{"formula": "Na2[B(OH)4]Cl", "sg": "P4/nmm", "case": "at 300 K", "xc": "DFT (r2SCAN)", "frequency below which heat is carried (50%) [cm-1]": 79}
{"formula": "F-43m CdS(110) on R-3 BaSnF6(01-12)", "xc": "r2SCAN+rVV10", "work of separation [J/m²]": 0.602, "shortest distance across [Å]": 2.16, "interface dipole [eV]": -0.314}
{"formula": "CsCl-type ITl", "measured": "ITl (Cmcm): formation enthalpy = -123.8 kJ/mol (298 K)", "xc": "r2SCAN+D3", "formation energy [eV/atom]": -0.73}
{"formula": "CaLa2ScTe4", "sg": "P2/m, #10", "xc": "r2SCAN+rVV10", "remark": "metallic, and in good metals electrons carry most of the heat", "bulk over shear modulus": 2.05, "longitudinal sound speed [km/s]": 3.99, "transverse sound speed [km/s]": 2.17, "mean sound speed [km/s]": 2.42, "Debye temperature [K]": 230, "minimum lattice thermal conductivity [W/(m K)]": 0.47}
{"formula": "As2CaIrRu", "sg": "I-4m2, #119", "xc": "DFT (r2SCAN)", "field gradient Vzz (As) [×10²¹ V/m²]": -2.81, "field gradient's asymmetry (As)": 0.99, "quadrupole coupling size (As) [MHz]": 21.1, "highest NQR line (As) [MHz]": 12.2}
{"formula": "Bi2CrO6Pa", "sg": "P1, #1", "xc": "r2SCAN+U", "largest spin moment within a sphere [μB]": 2.62}
{"formula": "Cu2Sn2Sr", "sg": "C2/m, #12", "xc": "DFT (r2SCAN)", "quadrupole coupling size (Cu) [MHz]": 13.9, "highest NQR line (Cu) [MHz]": 7.13, "field gradient Vzz (Sn) [×10²¹ V/m²]": -20.4, "field gradient's asymmetry (Sn)": 0.91}
{"formula": "Na2Se2", "sg": "P63/mmc, #194", "xc": "r2SCAN+rVV10", "nearest neighbours (Se–Se) [Å]": 2.44, "nearest neighbours (Na–Se) [Å]": 2.94}
{"formula": "Al2FeRu", "sg": "P4/mmm, #123", "xc": "DFT (r2SCAN)", "density [g/cm³]": 6.79}
{"formula": "Y3Pd3In2Sn", "sg": "Amm2", "xc": "DFT (r2SCAN)", "states at Fermi level with spin-orbit coupling [per eV per atom]": 0.51}
{"formula": "GaO3Sc", "sg": "Pnma, #62", "xc": "DFT (r2SCAN)", "electrons per atom (filled shells, O 2p)": 5.0, "band centre from the valence band top (filled shells, O 2p) [eV]": -1.92}
{"formula": "Cd2PbRb2S4", "sg": "C2/m, #12", "xc": "PET-MAD-S 1.6 (machine-learned potential)", "lowest optical phonon at the zone centre (negative if imaginary) [cm⁻¹]": 30.08}
{"formula": "MgGeP2(001) [I-42d]/Li3NbO4(100) [I-43m] stack", "xc": "r2SCAN+rVV10", "shortest distance across [Å]": 1.73}
{"formula": "RbTlCdBr6", "sg": "P312", "xc": "r2SCAN+rVV10", "electrons per atom (filled shells, Rb 4p)": 6.0, "band centre from the valence band top (filled shells, Rb 4p) [eV]": -8.90, "electrons per atom (filled shells, Tl 6s)": 1.1, "band centre from the valence band top (filled shells, Tl 6s) [eV]": -5.36, "electrons per atom (filled shells, Tl 6p)": 1.4, "electrons per atom (filled shells, Cd 4d)": 10}
{"formula": "Br6MnPa", "sg": "R-3, #148", "xc": "r2SCAN+U+rVV10", "site moments (Mn) [μB]": 4.55, "site moments (Pa) [μB]": 1.01}
{"formula": "CrF6Fe", "sg": "P312, #149", "xc": "r2SCAN+U", "energy above competing phases [meV/atom]": 23}
{"formula": "pyrargyrite Ag3S3Sb", "sg": "R3c, #161", "xc": "r2SCAN+rVV10 shifted to the HSE06 gap", "theoretical onset above band gap [eV]": 0.94, "onset of direct absorption at 10 per μm [eV]": 2.66, "direct absorption at 589 nm [per μm]": 0.00, "efficiency of an ideal solar cell 0.5 μm thick by direct absorption [%]": 9.2}
{"formula": "F6ZnZr", "sg": "R-3, #148", "case": "calculated at 300 K", "xc": "DFT (r2SCAN)", "frequency below which heat is carried in 100 nm grains (50%) [cm-1]": 65, "frequency below which heat is carried in 100 nm grains (90%) [cm-1]": 200}
{"formula": "Hg5SSeTe3", "sg": "R3m", "case": "+2% uniaxial strain along [0001]", "xc": "SOGGA", "lowest optical phonon at the zone centre (negative if imaginary) [cm⁻¹]": 15.74}
{"formula": "AgLaO3", "sg": "Pnma, #62", "xc": "DFT (r2SCAN)", "formation energy [eV/atom]": -1.94}
{"formula": "MoRuTaV", "sg": "P4mm, #99", "case": "+0.5% isotropic strain within the (100) plane", "xc": "DFT (PBEsol)", "volume [Å³/atom]": 14.9}
{"formula": "Ce2Li3S6U", "sg": "C2/m, #12", "xc": "DFT (r2SCAN)", "energy above hull [meV/atom]": 44, "cohesive energy [eV/atom]": 4.93, "density [g/cm³]": 4.54, "formation energy with spin-orbit coupling [eV/atom]": -1.915}
{"formula": "ordered Hf0.25Zr0.75VGe", "sg": "I4mm, #107", "xc": "rev-vdW-DF2", "formation energy [eV/atom]": -0.64}
{"formula": "La2Rh3Si", "sg": "R-3m, #166", "xc": "DFT (r2SCAN)", "bulk modulus [GPa]": 134}